First-principles data

crystal & symmetry & functional & result \\
\hline
Co2GaIr2Mn2Si & P-4m2 & r2SCAN & spontaneous magnetization 1.06 T; P(EF) 69 % \\
AlRu4ScZr2 & R-3m & r2SCAN & average Bader volume of Sc 9.7 Å^3; average Bader volume of Zr 12.6 Å^3; average Bader volume of Ru 21.4 Å^3; average Bader volume of Al 7.7 Å^3 \\